First-principles data

Q: What does DFT-r2SCAN give for Mn2Co4Zn3 in P-3m1?
A: The λ at the reflectance dip is 580 nm and the R at the reflectance dip is 46 %.